When Au3Pd12Nb (#123) is calculated with r2SCAN meta-GGA, the total magnetic moment per atom is 0.06 μ_B/atom.

We ran TASK on C10H14FeN4O12 (#2) and found that its total magnetic moment per atom is 0.10 μ_B/atom.

We ran r2SCAN+rVV10 on CaLiAs (#62) and found that its total magnetic moment per atom is 0.00 μ_B/atom.

We ran r2SCAN meta-GGA on Ir2Eu3H12 (#164) and found that its total magnetic moment per atom is 1.24 μ_B/atom.